Ti₅Al (P6̄2m) by r2SCAN → interband ε2 (0.5 eV) 42, interband ε2 (0.75 eV) 56, interband ε2 (1 eV) 53, interband ε2 (1.25 eV) 39, interband ε2 (1.5 eV) 36, interband ε2 (2 eV) 22
LaPdAl₂Ge (I4mm) by r2SCAN → theoretical band gap 0.00 eV
Nb3Te on 6H-SiC(0001) by r2SCAN with HSE06 band edges (remark: this method failed its lab check) → electron barrier 0.62 eV, hole barrier 2.29 eV
Ra2MnZn2As2O2 (I4/mmm) by r2SCAN → states at the Fermi level per eV per atom of its element (Ra 6d) 0.021, states at the Fermi level per eV per atom of its element (Mn 3d) 0.099, states at the Fermi level per eV per atom of its element (Zn 3d) 0.001, states at the Fermi level per eV per atom of its element (As 4s) 0.00, states at the Fermi level per eV per atom of its element (As 4p) 0.011, states at the Fermi level per eV per atom of its element (O 2p) 0.055
Mg4In2N (I41/amd) by r2SCAN → resistivity rise at 300 K 0.38 % per K, resistivity at 77 K 1.7 μΩ cm, resistivity of 8nm wire along best of three axes at 300 K 27 μΩ cm, current weighted mean free path at 300 K 28 nm, Drude lifetime at 300 K 30 fs, electronic thermal conductivity by Wiedemann Franz at 300 K 63 W/(m K)
Cd₃MoN₄ (Pmn2₁) by r2SCAN → electron effective mass 1.12 m_e
SnSe₂ (Fd3̄m), at T = 600 K by r2SCAN+rVV10 → median free path (heat carriers) 30 nm, median speed (heat carriers) 1.8 km/s, median lifetime (heat carriers) 16 ps
BaIn₂Te₄ (Cccm) by HSE06 → theoretical least direct gap 1.87 eV, theoretical band gap with spin-orbit coupling 1.46 eV
TiNbSi₄ (F222) by HSE12s → density of states within about 0.2 eV of the Fermi level 0.209 states/eV per atom
Cu₃Cr₄(PO₄)₆ (P1̄) by HSE06 → theoretical least direct gap 3.26 eV
Mg₂Zn₅S₇ (R3m) by r2SCAN → hole mass (harmonic mean over directions) 0.601 m_e, shear modulus (Hill average) 29.54 GPa, Young's modulus (Hill average) 77.97 GPa, elastic constant C11 115.0 GPa, elastic constant C12 54.96 GPa
C₁₆H₁₂CoN₈ (P1̄) by HSE06 → theoretical layer band gap 3.42 eV
La₃ZrSb₅ (P6₃/mcm), (0001) surface plane, ZrSb₂-terminated, with La₃Sb₃ beneath by r2SCAN+rVV10 → work function 3.76 eV
half-Heusler DyNiBi by HSE06 (remark: 4f levels left out) → theoretical band gap 0.31 eV
Fe₄Ir (I4/m) by r2SCAN → shear modulus 88 GPa, Young's modulus 230 GPa
CaRuO₃ (R3̄) by r2SCAN → electron mass (in the ab plane) 12 m_e, electron mass (along c) 41 m_e
Zr5Al2Sb (I4/mcm) by r2SCAN → electrons outside the atoms per formula unit 0.03
monoclinic ZrO₂ (P2₁/c), Zr-site Sr adjacent to Zr-site Sr by r2SCAN → binding energy (positive if they attract) (Sr_Zr(-2) + Sr_Zr(-2) → Sr_Zr–Sr_Zr(-4)) -0.54 eV
W3Te2Se4 (P-6m2) by r2SCAN+rVV10 shifted to the HSE06 gap → refractive index at 589 nm (across c) 4.42, refractive index at 589 nm (along c) 3.44
Si, Li diffusing interstitially, diamond-cubic, q = +1 by CCSD(T) embedded in RPA+ → migration barrier (in all three dimensions) 0.66 eV
KTlSn2Cl6 (C2/c) by r2SCAN+rVV10 → nearest neighbours (Sn–Cl) 2.59 Å, nearest neighbours (K–Cl) 3.14 Å, nearest neighbours (Tl–Cl) 3.21 Å
CaCuAg (Imma) by MACE-MPA-0 (machine-learned potential) → bulk modulus 52 GPa
ZrScRh₁₀ (C2/m), -1.5% strain applied along the [100] axis by PBEsol → volume 14.3 Å³/atom
TlBSe3 (Cc) by r2SCAN (remark: signs depend on the cell's orientation) → piezoelectric stress coefficient (e11) 0.57 C/m², piezoelectric stress coefficient (e12) -0.22 C/m², piezoelectric stress coefficient (e13) -0.31 C/m², piezoelectric stress coefficient (e15) 0.08 C/m², piezoelectric stress coefficient (e24) 0.01 C/m², piezoelectric stress coefficient (e26) -0.45 C/m²